DFT results

crystal, functional, result
TiOs/β-Ga2O3(100), DFT (r2SCAN), interfacial energy -1.42 J m⁻²
VPt3 on O-terminated diamond(001), DFT (r2SCAN), interfacial energy -1.60 J m⁻²
copper–iridium interface, DFT (r2SCAN), interfacial energy 0.650 J m⁻²; work of separation W_sep 3.44 J m⁻²
tungsten diboride/AlGaN2(10-10), DFT (r2SCAN), interfacial energy 2.04 J m⁻²
iridium monosilicide/cadmium sulfide (10-10), DFT (r2SCAN), interfacial energy 1.67 J m⁻²
Ni5Ga3/β-Ga2O3(001), DFT (r2SCAN), interfacial energy 1.65 J m⁻²
"palladium monosilicide/silicon(001), with interfacial Be", DFT (r2SCAN), interfacial energy 1.00 J m⁻²
Zr3Cu4Si2/InAlP2(110), DFT (r2SCAN), interfacial energy 0.37 J m⁻²
PtPb4/6H-SiC(000-1), DFT (r2SCAN), interfacial energy 1.46 J m⁻²
titanium digermanide/gallium nitride (0001), DFT (r2SCAN), interfacial energy 1.26 J m⁻²
titanium nitride/gallium phosphide (001), DFT (r2SCAN), interfacial energy 1.89 J m⁻²
MoIr3 on Ga2AsP(001), DFT (r2SCAN), interfacial energy 1.47 J m⁻²
Hf2Ga/4H-SiC(0001), DFT (r2SCAN), interfacial energy 0.97 J m⁻²
"pentatitanium trisilicide/silicon(110), with interfacial Er", DFT (r2SCAN), interfacial energy 0.09 J m⁻²
"nickel monosilicide/silicon(111), with interfacial Er", DFT (r2SCAN), interfacial energy 0.64 J m⁻²
BeCu on AlN(0001), DFT (r2SCAN), interfacial energy 1.77 J m⁻²
RhTe on ZnO(0001), DFT (r2SCAN), interfacial energy 0.96 J m⁻²
dizirconium silicide/germanium(111), DFT (r2SCAN), interfacial energy 0.300 J m⁻²
AuSn/SiGe(001), DFT (r2SCAN), interfacial energy 0.81 J m⁻²
HfRh3/silicon(001), DFT (r2SCAN), interfacial energy -1.15 J m⁻²
PtSn4 on AlGaAs2(001), DFT (r2SCAN), interfacial energy 0.68 J m⁻²
YAu/c-BN(110), DFT (r2SCAN), interfacial energy 2.52 J m⁻²
"Ru2Si/silicon(111), with interfacial Se", DFT (r2SCAN), interfacial energy 0.13 J m⁻²
yttrium monosilicide/silicon(110), DFT (r2SCAN), interfacial energy 0.91 J m⁻²
scandium phosphide/gallium nitride (0001), DFT (r2SCAN), interfacial energy 1.23 J m⁻²
ScRe2/silicon(110), DFT (r2SCAN), interfacial energy 0.13 J m⁻²
vanadium phosphide/SiGe(110), DFT (r2SCAN), interfacial energy 1.72 J m⁻²
Y3Si5 on SiGe(110), DFT (r2SCAN), interfacial energy 0.52 J m⁻²
HfGe on BP(110), DFT (r2SCAN), interfacial energy 1.21 J m⁻²
Fe3Ge/germanium(001), DFT (r2SCAN), interfacial energy 1.97 J m⁻²
titanium aluminide/cadmium telluride (001), DFT (r2SCAN), interfacial energy 0.50 J m⁻²
"IrSi on Si(110), with segregated Bi", DFT (r2SCAN), interfacial energy 1.33 J m⁻²